## Sr2Ru2BP2 in C2/m, monoclinic
r²SCAN results
stiffness coefficient c46: -1.1 GPa

## Mg4Mo3O12 in Pnma, orthorhombic
r²SCAN+U results
stiffness coefficient c44: 42.7 GPa
stiffness coefficient c55: 57.9 GPa
stiffness coefficient c66: 43.3 GPa

## BaMnSbF in P4/nmm, tetragonal
r²SCAN+rVV10 results
stiffness coefficient c11: 96.8 GPa
stiffness coefficient c12: 20.6 GPa
stiffness coefficient c13: 37.4 GPa
stiffness coefficient c33: 57.2 GPa
stiffness coefficient c44: 36.0 GPa
stiffness coefficient c66: 25.2 GPa

## RhSiTe in P21/c, monoclinic
r²SCAN results
stiffness coefficient c11: 225 GPa
stiffness coefficient c12: 71.4 GPa
stiffness coefficient c13: 68.9 GPa
stiffness coefficient c22: 286 GPa
stiffness coefficient c23: 65.6 GPa
stiffness coefficient c33: 226 GPa

## La2Mg2Co in P4/mmm
r²SCAN results
stiffness coefficient c11: 81.5 GPa
stiffness coefficient c12: 24.4 GPa
stiffness coefficient c13: 23.0 GPa
stiffness coefficient c33: 79.7 GPa
stiffness coefficient c44: 18.9 GPa
stiffness coefficient c66: 15.7 GPa

## Ba2MgSi2O7 in C2/c
r²SCAN results
stiffness coefficient c11: 159 GPa
stiffness coefficient c12: 50.5 GPa
stiffness coefficient c13: 59.5 GPa
stiffness coefficient c22: 128 GPa
stiffness coefficient c23: 49.3 GPa
stiffness coefficient c33: 142 GPa

## Zn2TiO4 in C2/m
r²SCAN results
stiffness coefficient c11: 132 GPa
stiffness coefficient c12: 42.0 GPa
stiffness coefficient c13: 92.2 GPa
stiffness coefficient c22: 289 GPa
stiffness coefficient c23: 100 GPa
stiffness coefficient c33: 209 GPa

## TaCr2 in P63/mmc, hexagonal
r²SCAN results
stiffness coefficient c11: 387 GPa
stiffness coefficient c12: 201 GPa
stiffness coefficient c13: 188 GPa
stiffness coefficient c33: 412 GPa
stiffness coefficient c44: 73.6 GPa

## ZrInSn in Cmcm, orthorhombic
r²SCAN results
stiffness coefficient c11: 148 GPa
stiffness coefficient c12: 59.5 GPa
stiffness coefficient c13: 88.2 GPa
stiffness coefficient c22: 125 GPa
stiffness coefficient c23: 47.2 GPa
stiffness coefficient c33: 168 GPa

## Nd4Os6O19 in I23, cubic
r²SCAN results
stiffness coefficient c11: 283 GPa
stiffness coefficient c12: 39.3 GPa
stiffness coefficient c44: 36.6 GPa

## YFe2Al10 in Cmcm, orthorhombic
r²SCAN results
stiffness coefficient c11: 209 GPa
stiffness coefficient c12: 48.9 GPa
stiffness coefficient c13: 47.2 GPa
stiffness coefficient c22: 234 GPa
stiffness coefficient c23: 44.2 GPa
stiffness coefficient c33: 200 GPa

## CdBiSb in C2, monoclinic
r²SCAN+rVV10 results
stiffness coefficient c11: 56.3 GPa
stiffness coefficient c12: 32.2 GPa
stiffness coefficient c13: 20.8 GPa
stiffness coefficient c22: 78.6 GPa
stiffness coefficient c23: 12.4 GPa
stiffness coefficient c33: 67.5 GPa

## Sb3Te2 in R-3m, rhombohedral
r²SCAN+rVV10 results
remark: elastically unstable
stiffness coefficient c11: 62.7 GPa
stiffness coefficient c12: 40.0 GPa
stiffness coefficient c13: 33.4 GPa
stiffness coefficient c33: 49.3 GPa
stiffness coefficient c44: -3.4 GPa
stiffness coefficient c14: -0.7 GPa

## Y4Co2Sn5 in C2/m, monoclinic
r²SCAN results
stiffness coefficient c44: 54.7 GPa
stiffness coefficient c55: 48.4 GPa
stiffness coefficient c66: 40.7 GPa
stiffness coefficient c15: -0.1 GPa
stiffness coefficient c25: 2.3 GPa
stiffness coefficient c35: -0.1 GPa

## CsEr2Ag3Te5 in Cmcm, orthorhombic
r²SCAN+rVV10 results
stiffness coefficient c44: 20.1 GPa
stiffness coefficient c55: 18.5 GPa
stiffness coefficient c66: 18.2 GPa

## Ti3Ni2Pd2Sb4 in Pm, monoclinic
r²SCAN results
stiffness coefficient c11: 138 GPa
stiffness coefficient c12: 87.2 GPa
stiffness coefficient c13: 84.2 GPa
stiffness coefficient c22: 162 GPa
stiffness coefficient c23: 103 GPa
stiffness coefficient c33: 214 GPa

## Sr7Ni in C2/c, monoclinic
r²SCAN results
stiffness coefficient c44: 8.3 GPa
stiffness coefficient c55: 7.6 GPa
stiffness coefficient c66: 6.0 GPa
stiffness coefficient c15: -3.4 GPa
stiffness coefficient c25: 1.2 GPa
stiffness coefficient c35: 2.1 GPa

## maricite NaMnPO4 in Pnma
r²SCAN+U results
stiffness coefficient c44: 24.7 GPa
stiffness coefficient c55: 57.3 GPa
stiffness coefficient c66: 42.9 GPa

## CeNiSn in P63/mmc, hexagonal
r²SCAN results
stiffness coefficient c11: 133 GPa
stiffness coefficient c12: 86.7 GPa
stiffness coefficient c13: 56.0 GPa
stiffness coefficient c33: 66.9 GPa
stiffness coefficient c44: 44.2 GPa

## AgScW2O8 in C2/c, monoclinic
r²SCAN results
stiffness coefficient c11: 179 GPa
stiffness coefficient c12: 103 GPa
stiffness coefficient c13: 102 GPa
stiffness coefficient c22: 166 GPa
stiffness coefficient c23: 86.4 GPa
stiffness coefficient c33: 234 GPa

## Sb6O5F8 in P1, triclinic
r²SCAN+rVV10 results
stiffness coefficient c24: -3.0 GPa
stiffness coefficient c25: 0.2 GPa
stiffness coefficient c26: 1.5 GPa
stiffness coefficient c34: 1.2 GPa
stiffness coefficient c35: -2.4 GPa
stiffness coefficient c36: -2.4 GPa

## Cr3O8 in Pnnm, orthorhombic
r²SCAN+U results
stiffness coefficient c11: 28.7 GPa
stiffness coefficient c12: 14.5 GPa
stiffness coefficient c13: 24.3 GPa
stiffness coefficient c22: 51.2 GPa
stiffness coefficient c23: 28.0 GPa
stiffness coefficient c33: 179 GPa

## Sc4PtAl3 in P4/mmm, tetragonal
r²SCAN results
stiffness coefficient c11: 122 GPa
stiffness coefficient c12: 89.6 GPa
stiffness coefficient c13: 78.4 GPa
stiffness coefficient c33: 116 GPa
stiffness coefficient c44: 79.7 GPa
stiffness coefficient c66: 87.2 GPa

## SrMo3(BO3)4 in P1, triclinic
r²SCAN+U results
stiffness coefficient c44: 43.8 GPa
stiffness coefficient c55: 38.6 GPa
stiffness coefficient c66: 44.1 GPa
stiffness coefficient c14: -2.9 GPa
stiffness coefficient c15: -14.9 GPa
stiffness coefficient c16: -19.1 GPa